Simulation summary

With r2SCAN, from the optical spectrum, we obtain for BeBaBP2 in Pmc2_1, no. 26 a Drude plasma frequency of 2.63 eV. Calculations on InSbTe in P3m1, no. 156 with DFT-PBE yield a magnetic moment of 0.0 μB per atom. With r2SCAN+rVV10, we obtain for GeSeS in Pmm2, no. 25 a magnetic moment of 0.0 μB per atom. With r2SCAN+rVV10, we obtain for Cs2Ge2I3Br3 in R3m an E_form of -1.1 eV atom⁻¹. Calculations on Mo2SSe3 in Pmn2_1, no. 31 ((001) plane strained biaxially by -0.8%) with optB88-vdW yield a hole effective mass mh* harmonically averaged over directions of 0.931 m₀. Calculations on a sheet of 3R-WS2 in R3m (3 layers) with DFT (LDA) yield a cleavage energy of 0.3 J/m². With rev-vdW-DF2, we obtain for Nb2NCl2 in R-3m, no. 166 a V/N of 17 Å^3/atom. With DFT-r2SCAN, we obtain for Li5CuO2S in P4/mmm a density of 2.42 g/cm³, a ΔE vs. competing phases of 64 meV per atom and a cohesive energy per atom of 3.83 eV atom⁻¹.